- amorphous O-Al (40 at.% Al, balance O), Ta dopant on an Al site (TaAl), average over sites: HSE (remark: this method missed its lab check; a learned potential made the glass) E_vert(-1→0) referenced to the valence band maximum 3.38 eV, EC − Et, vertical transition -1 → 0 2.09 eV